Calculated properties

## NbRuP (Pnma, orthorhombic)
DFT-r2SCAN results
optical reflectivity R at 450 nm: 56 %
optical reflectivity R at 550 nm: 56 %
optical reflectivity R at 633 nm: 57 %
optical reflectivity R at 650 nm: 57 %